DFT results

formula, space group, theory, remark, result
HfTaV2O6 (hafnium tantalum vanadium oxide), "R3, rhombohedral", DFT-PBEsol, not the ground state; doubtful: it relaxed to a cell whose proportions differ from the given one's by over 8%, volume 10.9 Å³ per atom
Be3PoTe2, Imm2, r²SCAN+rVV10, -, lattice thermal conductivity along a at 300 K by the Boltzmann equation in r2SCAN 45.00 W/(m K); lattice thermal conductivity along b at 300 K by the Boltzmann equation in r2SCAN 30.26 W/(m K); lattice thermal conductivity along c at 300 K by the Boltzmann equation in r2SCAN 31.76 W/(m K); free path beyond which half of the heat is carried at 300 K by the Boltzmann equation in r2SCAN 140.2 nm; mean lattice thermal conductivity with one isotope of each element at 300 K by the Boltzmann equation in r2SCAN 47.31 W/(m K); share of the heat-carrying phonons' scattering that is by four-phonon collisions at 300 K by the Boltzmann equation in r2SCAN 8.0 %
Ba2Co2AlF11 (barium cobalt aluminum fluoride), "P3_2, trigonal", hybrid DFT (HSE06), -, sizes of the largest moments within atomic spheres (Co) 2.61 μB
VPd6Cd intermetallic, "P4/mmm, tetragonal", DFT (r2SCAN), -, formation energy -0.31 eV per atom